DFT results

Formula	Space group	Theory	Unit cell volume (Z = 1) [Å³]	Volume per atom [Å³]
MoZr2N3	P-3m1	optB88-vdW	69.44	11.57